compound & space group & theory & remark & bulk modulus divided by modulus of rigidity & longitudinal acoustic velocity [km s⁻¹] & S-wave velocity V_S [km s⁻¹] & mean acoustic wave velocity [km s⁻¹] & Debye temperature (Θ_D) [K] & minimal lattice thermal conductivity (k_min) [W m-1 K-1] \\
\hline
Ba2InCrTe5 & Cmc21, No. 36 & r2SCAN+rVV10 & - & 1.92 & 3.06 & 1.70 & 1.89 & 173 & 0.34 \\
Zr3SnC & Cmcm, No. 63 & DFT (r2SCAN) & metallic, and in good metals electrons carry most of the heat & 1.72 & 5.78 & 3.31 & 3.68 & 410 & 0.97 \\
GaCrRhO6 & P42nm & DFT (r2SCAN) & - & 2.33 & 7.82 & 4.08 & 4.57 & 633 & 1.9 \\
La2Rh2PtSi3 & Amm2, No. 38 & DFT (r2SCAN) & metallic, and in good metals electrons carry most of the heat & 2.04 & 5.21 & 2.83 & 3.16 & 352 & 0.85 \\